{"compound": "OsO3", "space_group": "Pm-3m", "method": "DFT-r2SCAN", "volume of the unit cell (4 atoms) [Å³]": 51.86, "volume per atom [Å³]": 12.97}
{"compound": "Ca-Y-Zn compound CaY3Zn2", "space_group": "P4/mmm", "method": "DFT-r2SCAN", "volume of the unit cell (6 atoms) [Å³]": 165.1}
{"compound": "Mg-Pt-Au-Ga compound Mg4PtAu3Ga2", "space_group": "C2", "method": "PET-OMat-S (machine-learned potential)", "volume of the unit cell [Å³]": 381.0, "number of formula units Z": 2}
{"compound": "In3P2Sb", "space_group": "Imm2", "method": "DFT-PBE", "volume of the unit cell (Z = 2) [Å³]": 353.5, "volume per atom [Å³]": 29.45}
{"compound": "AgBiOSe", "space_group": "P4/nmm", "method": "DFT (LDA)", "volume of the unit cell [Å³]": 146.5, "number of formula units Z": 2}
{"compound": "Al-Zn compound Al3Zn", "space_group": "Pm-3m", "method": "PET-MAD-S 1.6 (machine-learned potential)", "volume of the unit cell (Z = 1) [Å³]": 63.40, "volume per atom [Å³]": 15.85}
{"compound": "ZnSnO2 (zinc tin oxide)", "space_group": "P42/m", "method": "r2SCAN+rVV10", "volume of the unit cell (Z = 4) [Å³]": 237.4}
{"compound": "TaNbP2 (tantalum niobium phosphide)", "space_group": "P3m1", "method": "DFT-PBE", "volume of the unit cell [Å³]": 234.9, "number of formula units Z": 3}
{"compound": "CsKPdCl4 (cesium potassium palladium chloride)", "space_group": "Pmmm", "method": "PET-MAD-S 1.6 (machine-learned potential)", "volume of the unit cell [Å³]": 231.9, "number of formula units Z": 1}
{"compound": "Rb2Ag2SnTe4", "space_group": "Fmm2", "method": "DFT-HSE06", "volume of the unit cell (36 atoms) [Å³]": 1263}
{"compound": "CdC6O2N10H8", "space_group": "P21/c", "method": "r2SCAN+rVV10", "volume of the unit cell [Å³]": 619.4, "number of atoms in the cell": 54}
{"compound": "YAuSi (yttrium gold silicide)", "space_group": "P-6m2", "method": "SevenNet-l3i5 (machine-learned potential)", "volume of the unit cell [Å³]": 62.02, "number of atoms in the cell": 3, "volume per atom [Å³]": 20.67}
{"compound": "Cs-Mg-Bi compound CsMg4Bi3", "space_group": "Cmcm", "method": "r2SCAN+rVV10", "volume of the unit cell [Å³]": 1046, "number of formula units Z": 4}
{"compound": "Ga8Se7S", "space_group": "Cm", "method": "PBE+D3(BJ)", "volume of the unit cell [Å³]": 774.4, "number of formula units Z": 2}
{"compound": "Mg2ZrRu4Ge (magnesium zirconium ruthenium germanide)", "space_group": "P4/mmm", "method": "DFT-PBEsol", "volume of the unit cell [Å³]": 118.1, "number of atoms in the cell": 8}
{"compound": "La10Bi8O27 (lanthanum bismuth oxide)", "space_group": "P1", "method": "DFT-r2SCAN", "volume of the unit cell [Å³]": 817.7, "number of atoms in the cell": 45}